DFT results

| Crystal | Symmetry | Functional | Result |
|---|---|---|---|
| SrSnSb₂O₈ | C2/m, no. 12 | r²SCAN+D3(BJ)-ATM | cell volume 356.8 Å³; number of atoms in the cell 24; volume per atom 14.87 Å³ |
| Pb₃CdSSe₃ | Cm, no. 8 | LDA | cell volume (16 atoms) 402.0 Å³ |
| SrCa₂GeS₄ | P3₁, no. 144 | r2SCAN | cell volume (24 atoms) 583.2 Å³ |
| KAgCl₂ | R3̄m, no. 166 | HSE06 | cell volume (hexagonal axes) 465.8 Å³; number of formula units Z 3 |
| SmCuAl | P6̄2m, no. 189 | r2SCAN | cell volume 178.1 Å³; number of atoms in the cell 9 |
| MgGeN2 | R3m | LDA | cell volume (hexagonal axes) 139.7 Å³; number of formula units Z 3 |
| MgOsZnH₆ | F4̄3m, no. 216 | r²SCAN+D3 | cell volume (Z = 4) 278.3 Å³ |
| ZrPtSe₂Te₂ | P3̄m1, no. 164 | r²SCAN+rVV10 | cell volume (Z = 1) 152.4 Å³ |